First-principles data

MACE-MPA-0 (machine-learned potential) run on BaZnGe3 (I4mm) finished: isotropic shear modulus μ (Hill approximation) = 18.32 GPa, VRH Young's modulus = 49.23 GPa, C11 = 74.31 GPa, C12 = 49.86 GPa, C13 = 40.00 GPa, C33 = 66.98 GPa